First-principles data

[HSE06 + SOC] Zn2SnGeAs4 in I-4, electrons: peak thermoelectric power factor per relaxation time at 300 K for a thermopower magnitude of 100 μV/K or more = 0.88 ×10¹⁰ W/(m K² s)
[r2SCAN + SOC] BaSi2O5 in Pnma, holes: (S²σ/τ)_max at T = 300 K = 18 ×10¹⁰ W/(m K² s), (S²σ/τ)_max at T = 600 K = 22 ×10¹⁰ W/(m K² s), (S²σ/τ)_max at T = 900 K = 20 ×10¹⁰ W/(m K² s)
[r2SCAN + SOC] Ba3HfTi2O9 in P-3m1, holes: (S²σ/τ)_max at T = 300 K = 36 ×10¹⁰ W/(m K² s), (S²σ/τ)_max at T = 600 K = 59 ×10¹⁰ W/(m K² s), (S²σ/τ)_max at T = 900 K = 73 ×10¹⁰ W/(m K² s)
[r2SCAN + SOC] monoclinic SrAg2GeSe2S2 in #5, holes in the valence band (remark: The undoped crystal's own electrons and holes change the coefficient by 10 μV/K or more up to 10¹⁸ per cm³ at 900 K, and the second set's often at heavier doping and lower temperature too. Those values hang on the gap, and on giving electrons and holes the same relaxation time. r2SCAN usually makes a gap too narrow. HSE06 gives these bands a gap of 1.09 eV): (S²σ/τ)_max at T = 300 K = 2.9 ×10¹⁰ W/(m K² s), (S²σ/τ)_max at T = 600 K = 8.0 ×10¹⁰ W/(m K² s), (S²σ/τ)_max at T = 900 K = 14 ×10¹⁰ W/(m K² s)
[HSE06 + SOC] orthorhombic SrLaCuTe2S in #63, holes in the valence band: (S²σ/τ)_max at T = 300 K = 5.4 ×10¹⁰ W/(m K² s), (S²σ/τ)_max at T = 600 K = 15 ×10¹⁰ W/(m K² s), (S²σ/τ)_max at T = 900 K = 27 ×10¹⁰ W/(m K² s)
[HSE06 + SOC] cubic Ba2ZrGeO6 in #225, electrons in the conduction band: (S²σ/τ)_max at T = 300 K = 18 ×10¹⁰ W/(m K² s), (S²σ/τ)_max at T = 600 K = 52 ×10¹⁰ W/(m K² s), (S²σ/τ)_max at T = 900 K = 86 ×10¹⁰ W/(m K² s)
[HSE06 + SOC] 3R delafossite YCuO2, electrons in the conduction band: (S²σ/τ)_max at T = 300 K = 12 ×10¹⁰ W/(m K² s), (S²σ/τ)_max at T = 600 K = 32 ×10¹⁰ W/(m K² s), (S²σ/τ)_max at T = 900 K = 59 ×10¹⁰ W/(m K² s)
[r2SCAN + SOC] monoclinic SrCaLaBiO6 in #7, holes in the valence band (remark: The holes are so heavy that they may hop rather than move in bands, which the calculation assumes): (S²σ/τ)_max at T = 300 K = 12 ×10¹⁰ W/(m K² s), (S²σ/τ)_max at T = 600 K = 14 ×10¹⁰ W/(m K² s)
[HSE06 + SOC] orthorhombic Ag2HgSnTe2S2 in #42, holes in the valence band: (S²σ/τ)_max at T = 300 K = 21 ×10¹⁰ W/(m K² s), (S²σ/τ)_max at T = 600 K = 43 ×10¹⁰ W/(m K² s), (S²σ/τ)_max at T = 900 K = 58 ×10¹⁰ W/(m K² s)
[r2SCAN + SOC] triclinic NaC3H2O3N3·H2O in #2, electrons in the conduction band (remark: The electrons are so heavy that they may hop rather than move in bands, which the calculation assumes): (S²σ/τ)_max at T = 300 K = 4.9 ×10¹⁰ W/(m K² s), (S²σ/τ)_max at T = 600 K = 6.0 ×10¹⁰ W/(m K² s), (S²σ/τ)_max at T = 900 K = 6.7 ×10¹⁰ W/(m K² s)
[r2SCAN + SOC] monoclinic Cu2Ga2TeS3 in #5, electrons in the conduction band: peak thermoelectric power factor per relaxation time at 600 K for a thermopower magnitude of 100 μV/K or more = 4.1 ×10¹⁰ W/(m K² s), peak thermoelectric power factor per relaxation time at 900 K for a thermopower magnitude of 100 μV/K or more = 9.0 ×10¹⁰ W/(m K² s)
[HSE06 + SOC] tetragonal AgReO4 in #88, holes in the valence band: (S²σ/τ)_max at T = 300 K = 21 ×10¹⁰ W/(m K² s), (S²σ/τ)_max at T = 600 K = 22 ×10¹⁰ W/(m K² s), (S²σ/τ)_max at T = 900 K = 21 ×10¹⁰ W/(m K² s)
[HSE06 + SOC] orthorhombic Li3AuS2 in #72, holes in the valence band: peak thermoelectric power factor per relaxation time at 300 K for a thermopower magnitude of 100 μV/K or more = 6.8 ×10¹⁰ W/(m K² s)
[HSE06 + SOC] Al7BN8 in Cm, holes: (S²σ/τ)_max at T = 300 K = 11 ×10¹⁰ W/(m K² s), (S²σ/τ)_max at T = 600 K = 36 ×10¹⁰ W/(m K² s), (S²σ/τ)_max at T = 900 K = 58 ×10¹⁰ W/(m K² s)
[r2SCAN + SOC] trigonal Zn2SnF6 in #162, holes in the valence band: (S²σ/τ)_max at T = 300 K = 8.6 ×10¹⁰ W/(m K² s), (S²σ/τ)_max at T = 600 K = 24 ×10¹⁰ W/(m K² s), (S²σ/τ)_max at T = 900 K = 39 ×10¹⁰ W/(m K² s)
[HSE06 + SOC] YPO4 in P21/c, electrons: (S²σ/τ)_max at T = 300 K = 8.9 ×10¹⁰ W/(m K² s), (S²σ/τ)_max at T = 600 K = 20 ×10¹⁰ W/(m K² s), (S²σ/τ)_max at T = 900 K = 25 ×10¹⁰ W/(m K² s)
[r2SCAN + SOC] orthorhombic Cs2P3 in #69, electrons in the conduction band (remark: The undoped crystal's own electrons and holes change the coefficient by 10 μV/K or more up to 10¹⁸ per cm³ at 900 K, and the second set's often at heavier doping and lower temperature too. Those values hang on the gap, and on giving electrons and holes the same relaxation time. r2SCAN usually makes a gap too narrow. HSE06 gives these bands a gap of 1.37 eV): (S²σ/τ)_max at T = 300 K = 7.8 ×10¹⁰ W/(m K² s), (S²σ/τ)_max at T = 600 K = 18 ×10¹⁰ W/(m K² s), (S²σ/τ)_max at T = 900 K = 24 ×10¹⁰ W/(m K² s)
[r2SCAN + SOC] tetragonal BaSrO2 in #123, holes in the valence band: peak thermoelectric power factor per relaxation time at 300 K for a thermopower magnitude of 100 μV/K or more = 12 ×10¹⁰ W/(m K² s)
[HSE06 + SOC] BaMgSnSb2 in Cmc21, holes: (S²σ/τ)_max at T = 300 K = 0.12 ×10¹⁰ W/(m K² s), (S²σ/τ)_max at T = 600 K = 1.4 ×10¹⁰ W/(m K² s), (S²σ/τ)_max at T = 900 K = 4.6 ×10¹⁰ W/(m K² s)
[HSE06 + SOC] triclinic Ge8Se7S in #2, electrons in the conduction band: (S²σ/τ)_max at T = 300 K = 27 ×10¹⁰ W/(m K² s), (S²σ/τ)_max at T = 600 K = 50 ×10¹⁰ W/(m K² s), (S²σ/τ)_max at T = 900 K = 64 ×10¹⁰ W/(m K² s)
[r2SCAN + SOC] Y4SnTe4 in C2/m, holes (remark: The undoped crystal's own electrons and holes change the coefficient by 10 μV/K or more up to 10²⁰ per cm³ at 300 K, up to 10²⁰ at 600 K and up to 10²⁰ at 900 K, and the second set's often at heavier doping and lower temperature too. Those values, of which some even have their sign reversed, hang on the overlap, and on giving electrons and holes the same relaxation time. r2SCAN can close a real gap. HSE06 gives these bands no gap): (S²σ/τ)_max at T = 300 K = 1.9 ×10¹⁰ W/(m K² s), (S²σ/τ)_max at T = 600 K = 5.2 ×10¹⁰ W/(m K² s), (S²σ/τ)_max at T = 900 K = 8.4 ×10¹⁰ W/(m K² s)
[HSE06 + SOC] tetragonal CdGa2SnAs4 in #121, holes in the valence band: peak thermoelectric power factor per relaxation time at 300 K for a thermopower magnitude of 100 μV/K or more = 5.7 ×10¹⁰ W/(m K² s), peak thermoelectric power factor per relaxation time at 600 K for a thermopower magnitude of 100 μV/K or more = 26 ×10¹⁰ W/(m K² s)
[r2SCAN + SOC] BaHfOS2 in P4/mmm, electrons: (S²σ/τ)_max at T = 300 K = 4.2 ×10¹⁰ W/(m K² s), (S²σ/τ)_max at T = 600 K = 12 ×10¹⁰ W/(m K² s), (S²σ/τ)_max at T = 900 K = 22 ×10¹⁰ W/(m K² s)
[r2SCAN + SOC] Ag(XeF2)2(PF6) in I4/mcm, holes: (S²σ/τ)_max at T = 300 K = 18 ×10¹⁰ W/(m K² s), (S²σ/τ)_max at T = 600 K = 29 ×10¹⁰ W/(m K² s), (S²σ/τ)_max at T = 900 K = 35 ×10¹⁰ W/(m K² s)
[r2SCAN + SOC] trigonal Sb2Te3 in #164, holes in the valence band (remark: The undoped crystal's own electrons and holes change the coefficient by 10 μV/K or more up to 10¹⁸ per cm³ at 300 K, up to 10¹⁹ at 600 K and up to 10²⁰ at 900 K, and the second set's often at heavier doping and lower temperature too. Those values hang on the gap, and on giving electrons and holes the same relaxation time. r2SCAN usually makes a gap too narrow. HSE06 gives these bands a gap of 0.16 eV): peak thermoelectric power factor per relaxation time at 300 K for a thermopower magnitude of 100 μV/K or more = 11 ×10¹⁰ W/(m K² s)
[HSE06 + SOC] LiP in P21/c, electrons: peak thermoelectric power factor per relaxation time at 300 K for a thermopower magnitude of 100 μV/K or more = 3.9 ×10¹⁰ W/(m K² s), peak thermoelectric power factor per relaxation time at 600 K for a thermopower magnitude of 100 μV/K or more = 21 ×10¹⁰ W/(m K² s)
[r2SCAN + SOC] tetragonal Cd4ZnO5 in #79, holes in the valence band (remark: The undoped crystal's own electrons and holes change the coefficient by 10 μV/K or more up to 10¹⁹ per cm³ at 300 K, up to 10²⁰ at 600 K and up to 10²⁰ at 900 K, and the second set's often at heavier doping and lower temperature too. Those values, of which some even have their sign reversed, hang on the gap, and on giving electrons and holes the same relaxation time. r2SCAN usually makes a gap too narrow. HSE06 gives these bands a gap of 1.05 eV): (S²σ/τ)_max at T = 300 K = 61 ×10¹⁰ W/(m K² s), (S²σ/τ)_max at T = 600 K = 110 ×10¹⁰ W/(m K² s), (S²σ/τ)_max at T = 900 K = 130 ×10¹⁰ W/(m K² s)
[HSE06 + SOC] rhombohedral CaMgS2 in #166, holes in the valence band: peak thermoelectric power factor per relaxation time at 300 K for a thermopower magnitude of 100 μV/K or more = 6.9 ×10¹⁰ W/(m K² s)
[r2SCAN + SOC] monoclinic BaBeSiO4 in #8, electrons in the conduction band: (S²σ/τ)_max at T = 300 K = 3.0 ×10¹⁰ W/(m K² s), (S²σ/τ)_max at T = 600 K = 8.0 ×10¹⁰ W/(m K² s), (S²σ/τ)_max at T = 900 K = 14 ×10¹⁰ W/(m K² s)
[HSE06 + SOC] tetragonal BaMoO4 in #141, holes in the valence band: (S²σ/τ)_max at T = 300 K = 25 ×10¹⁰ W/(m K² s), (S²σ/τ)_max at T = 600 K = 34 ×10¹⁰ W/(m K² s), (S²σ/τ)_max at T = 900 K = 34 ×10¹⁰ W/(m K² s)
[r2SCAN + SOC] Ba5Zn2(BO3)4F2 in C2/c, electrons: (S²σ/τ)_max at T = 300 K = 3.2 ×10¹⁰ W/(m K² s), (S²σ/τ)_max at T = 600 K = 7.7 ×10¹⁰ W/(m K² s), (S²σ/τ)_max at T = 900 K = 12 ×10¹⁰ W/(m K² s)
[HSE06 + SOC] orthorhombic SrAg2GeS4 in #23, electrons in the conduction band: peak thermoelectric power factor per relaxation time at 300 K for a thermopower magnitude of 100 μV/K or more = 2.2 ×10¹⁰ W/(m K² s), peak thermoelectric power factor per relaxation time at 600 K for a thermopower magnitude of 100 μV/K or more = 8.9 ×10¹⁰ W/(m K² s), peak thermoelectric power factor per relaxation time at 900 K for a thermopower magnitude of 100 μV/K or more = 25 ×10¹⁰ W/(m K² s)